Simulation summary

## Sn5Se4S (I4/mmm), 119Sn Mössbauer spectrum
r2SCAN+rVV10 results
mean isomer shift against CaSnO3 or SnO2: 3.70 mm/s